Calculated properties

Formula	Symmetry	Functional	Result
C4H3IN2	Pnma	rVV10	cell volume (40 atoms) 520.3 Å³
CaMnSn	P4/nmm	r²SCAN	cell volume (Z = 2) 150.9 Å³; volume per atom 25.15 Å³
BaCaSb	P4/nmm	PET-OMat-S (machine-learned potential)	cell volume 227.9 Å³; number of formula units Z 2
tungsten phosphide	P63/mmc	PW91	cell volume (Z = 2) 58.81 Å³
Mn2Ni12AlCd	I4/mmm	PBEsol	cell volume (Z = 2) 358.3 Å³
YbNiIn4	Cmcm	r²SCAN	cell volume (Z = 4) 525.1 Å³
ZrSnGe2O8	C222	PBEsol	cell volume 296.3 Å³; number of formula units Z 2
RuV2O6	Pbcn	r²SCAN+U	cell volume (Z = 4) 359.6 Å³
ordered PdPtSi0.5Ge0.5	Imma	HSE06	cell volume 368.6 Å³; number of atoms in the cell 24
NiVNb2O8	Cm	PBE+U	cell volume 277.2 Å³; number of formula units Z 2
Al(OH)F2·H2O	C2/m	r²SCAN+rVV10	cell volume 277.1 Å³; number of atoms in the cell 32
germanium monosulfide	Imm2	r²SCAN+rVV10	cell volume (8 atoms) 191.1 Å³